DFT results

Calculations on Pb2In(PO4)(P2O7) [P21/c] with DFT (r2SCAN) yield an energy above the convex hull of 0.0 meV per atom, a cohesive energy (E_coh) of 5.10 eV per atom, a ρ_calc of 5.71 g cm⁻³ and a formation energy E_f calculated with spin–orbit coupling (SOC) of -2.151 eV per atom. Calculations on Ho2O2(CN2) [P-3m1] with DFT (r2SCAN) (remark: 4f levels left out) yield an energy above the convex hull of 0.0 meV per atom and a ρ_calc of 7.00 g cm⁻³. Calculations on Ce6TiSi2S14 [P3] with DFT (r2SCAN) yield an energy above the convex hull of 0.0 meV per atom, a cohesive energy (E_coh) of 5.42 eV per atom and a ρ_calc of 4.40 g cm⁻³. Calculations on LiNb3O8 [C2/c] with DFT (r2SCAN) yield an energy above the convex hull of 0.0 meV per atom, a cohesive energy (E_coh) of 6.50 eV per atom and a ρ_calc of 4.98 g cm⁻³. With r²SCAN+rVV10, we obtain for NaHBrCl [Cm] an energy above the convex hull of 41 meV per atom, a cohesive energy (E_coh) of 2.74 eV per atom and a ρ_calc of 2.53 g cm⁻³. With DFT (r2SCAN), we obtain for YCu4Au3O12 [Im-3] an energy above the convex hull of 0.0 meV per atom, a cohesive energy (E_coh) of 4.10 eV per atom, a ρ_calc of 9.06 g cm⁻³ and a formation energy E_f calculated with spin–orbit coupling (SOC) of -0.908 eV per atom. With r²SCAN+rVV10, we obtain for C5H6N2O4 [C2/c] an energy above the convex hull of 679 meV per atom, a cohesive energy (E_coh) of 4.38 eV per atom and a ρ_calc of 1.70 g cm⁻³. With r²SCAN+U, we obtain for CaMn2O4 [Pnma] an energy above the convex hull of 52 meV per atom and a ρ_calc of 4.76 g cm⁻³. In the lab, CaMn2O4 (marokite, Pbcm) shows a density of 4.64 g/cm³ (measured specific gravity). Calculations on Cu3Sn(PO4)4 [Pm] with DFT (r2SCAN) yield an energy above the convex hull of 80 meV per atom, a cohesive energy (E_coh) of 4.84 eV per atom, a ρ_calc of 3.84 g cm⁻³ and a formation energy E_f calculated with spin–orbit coupling (SOC) of -1.756 eV per atom. Calculations on Na2PuSe2S [C2/m] with DFT (r2SCAN) yield an energy above the convex hull of 3 meV per atom, a cohesive energy (E_coh) of 3.84 eV per atom, a ρ_calc of 5.32 g cm⁻³ and a formation energy E_f calculated with spin–orbit coupling (SOC) of -1.615 eV per atom. Calculations on Na4CuTeO6 [C2/c] with r²SCAN+U yield an energy above the convex hull of 0.0 meV per atom, a ρ_calc of 4.46 g cm⁻³ and a formation energy E_f calculated with spin–orbit coupling (SOC) of -1.631 eV per atom. Calculations on Bi3Se2S2Cl [C2/m] with r²SCAN+rVV10 yield an energy above the convex hull of 27 meV per atom, a cohesive energy (E_coh) of 3.13 eV per atom, a ρ_calc of 7.08 g cm⁻³ and a formation energy E_f calculated with spin–orbit coupling (SOC) of -0.452 eV per atom. Calculations on SrTeO4 [Pbcn] with DFT (r2SCAN) yield an energy above the convex hull of 0.0 meV per atom, a cohesive energy (E_coh) of 4.53 eV per atom, a ρ_calc of 5.01 g cm⁻³ and a formation energy E_f calculated with spin–orbit coupling (SOC) of -1.951 eV per atom. With r²SCAN+U, we obtain for FeAsO4 [P-1] an energy above the convex hull of 0.0 meV per atom and a ρ_calc of 3.92 g cm⁻³. Measurements on FeAsO4 (monoclinic, P21/c) find a density of 4.32 g/cm³ (single crystal, specific gravity). Calculations on Cu3InTiTe4 [P21/m] with r²SCAN+rVV10 yield an energy above the convex hull of 125 meV per atom, a cohesive energy (E_coh) of 3.63 eV per atom, a ρ_calc of 6.10 g cm⁻³ and a formation energy E_f calculated with spin–orbit coupling (SOC) of -0.292 eV per atom. With DFT (r2SCAN), we obtain for K2CuP2O7 [P-421m] an energy above the convex hull of 0.0 meV per atom, a cohesive energy (E_coh) of 4.89 eV per atom and a ρ_calc of 2.94 g cm⁻³.